Calculated properties

YAg(CO<sub>3</sub>)<sub>2</sub> [C2/c], holes / HSE06 + spin-orbit coupling (remark: The holes are so heavy that they may hop rather than move in bands, which the calculation assumes) / Seebeck coefficient at 600 K (doping 1e+18 per cm³) 836 μV/K / Seebeck coefficient at 600 K (doping 1e+19 per cm³) 637 μV/K / Seebeck coefficient at 600 K (doping 1e+20 per cm³) 438 μV/K / Seebeck coefficient at 600 K (doping 1e+21 per cm³) 238 μV/K
Yb2O2(CN2) [P-3m1] / r²SCAN / bulk over shear modulus 5.87 / longitudinal sound speed 4.69 km/s / transverse sound speed 1.75 km/s / mean sound speed 1.99 km/s / Debye temperature 250 K / minimum lattice thermal conductivity 0.82 W/(m K)
In<sub>5</sub>P<sub>2</sub>Sb<sub>3</sub> [I-4m2] / r²SCAN / lowest optical phonon at the zone centre (negative if imaginary) 35.88 cm⁻¹ / mean lattice thermal conductivity at 300 K 10.18 W/(m K) / lattice thermal conductivity across the c axis at 300 K 11.56 W/(m K) / mean lattice thermal conductivity at 300 K with a single isotope of each element 10.22 W/(m K)
La<sub>2</sub>Mg<sub>3</sub> [P4/mmm] / r²SCAN / magnetisation 0.001 T / spin polarisation at Fermi level -6 %
Y<sub>2</sub>CBr<sub>2</sub> [R-3m], calculated at 300 K / r2SCAN+rVV10 / cubic forces at classical thermal displacements percent of harmonic 17 / four phonon percent of heat carrying phonons scattering 6 / tunnelling percent of conductivity 1
Ba<sub>6</sub>SnNb<sub>4</sub>O<sub>18</sub> [R-3m], point defect V<sub>Ba</sub>, Wyckoff 6c, x = 0, y = 0, z = 0.36, in the chemical potential limit that most favors the defect / r2SCAN with HSE06 band edges (remark: further charges may be stable) / formation energy with Fermi level in mid gap 0.89 eV
YF<sub>3</sub> (yttrium(III) fluoride) [P-3c1], holes / HSE06 + spin-orbit coupling / Seebeck coefficient at 600 K (doping 1e+18 per cm³) 769 μV/K / Seebeck coefficient at 600 K (doping 1e+19 per cm³) 571 μV/K / Seebeck coefficient at 600 K (doping 1e+20 per cm³) 374 μV/K / Seebeck coefficient at 600 K (doping 1e+21 per cm³) 190 μV/K
Hf4CoPd [P4/mmm] / r²SCAN / formation energy -0.37 eV/atom
CsNa<sub>4</sub>Hg<sub>3</sub>F<sub>12</sub> [Im-3] / HSE / computed band gap 0.00 eV
BiIn<sub>3</sub>Te<sub>2</sub> [P-3m1] / r2SCAN+rVV10 / magnetic moment 0.00 μB/atom
9R copper / r²SCAN / reflectance (450 nm) 62 % / reflectance (550 nm) 68 % / reflectance (633 nm) 70 % / reflectance (650 nm) 69 %
Sb<sub>4</sub>Te<sub>3</sub>S<sub>3</sub> [R3m] / perturbation theory (r2SCAN) / electronic permittivity, as AMSET was given it 23.8
HfTa<sub>5</sub>Mo<sub>4</sub>(101) [P4/mmm], 9.5 Å thick film / r2SCAN+SOC / density of states within about 0.2 eV of the Fermi level 0.990 states/eV per atom
D019 WCo<sub>3</sub> [P6<sub>3</sub>/mmc], (10-10) biaxial strain, ε = +1.5% / HSE (remark: doubtful) / energy relative to the unstrained cell 3.865 meV/atom / mean in-plane stress, positive in tension -0.484 GPa
C<sub>18</sub>H<sub>16</sub>O<sub>4</sub>S<sub>2</sub> [P-1] / r2SCAN+rVV10 / elastic constant (C45) -1.3 GPa / elastic constant (C46) 1.8 GPa / elastic constant (C56) -1.0 GPa
Y2ZnSe4 [Fd-3m], Li on Zn's site / HSE / transition level above valence band (0/-1) 0.05 eV / transition level below conduction band (0/-1) 1.01 eV
La<sub>3</sub>ONS<sub>2</sub> [C2/m], calculated at 600 K / r²SCAN / median free path (heat carriers) 22 nm / median speed (heat carriers) 2.4 km/s / median lifetime (heat carriers) 8.4 ps
La<sub>2</sub>Ni<sub>2</sub>AlSi [P4mm] / HSE / elastic constant C33 52.89 GPa / elastic constant C44 16.56 GPa / Poisson's ratio (Hill average) 0.313 / longitudinal speed of sound in a polycrystal 3.817 km/s / transverse speed of sound in a polycrystal 1.993 km/s / elastic Debye temperature 240.6 K
RhAsO<sub>4</sub> [I4<sub>1</sub>md], electrons / r2SCAN + spin-orbit coupling (remark: The undoped crystal's own electrons and holes change the coefficient by 10 μV/K or more up to 10¹⁸ per cm³ at 300 K, up to 10¹⁹ at 600 K and up to 10²⁰ at 900 K, and the second set's often at heavier doping and lower temperature too. Those values hang on the gap, and on giving electrons and holes the same relaxation time. r2SCAN usually makes a gap too narrow. HSE06 gives these bands a gap of 1.50 eV) / highest power factor over relaxation time (300 K) 4.1 ×10¹⁰ W/(m K² s) / highest power factor over relaxation time (600 K) 11 ×10¹⁰ W/(m K² s) / highest power factor over relaxation time (900 K) 18 ×10¹⁰ W/(m K² s)
a-SiN<sub>0.953</sub> (density 3.1 g/cm³) / r2SCAN+rVV10 (remark: a learned potential made the glass) / Cahill-Pohl minimum thermal conductivity at 300 K 1.5 W/(m K) / Cahill-Pohl minimum thermal conductivity at high temperature 2.3 W/(m K) / longitudinal speed of sound 9.90 km/s / transverse speed of sound 5.66 km/s
Ir<sub>5</sub>Ga [Cmmm] / r²SCAN / permittivity at 633 nm (ε1) -9.0 / permittivity at 633 nm (ε2) 41
AgCd2GaS4 [Pmn21] / r²SCAN / formation energy -0.72 eV/atom
CuPd<sub>4</sub>In [Cmmm] / r²SCAN / elastic Debye temperature 283.9 K
K2Bi2O2SSe [P4mm] / rVV10 / electron effective mass 0.24 m_e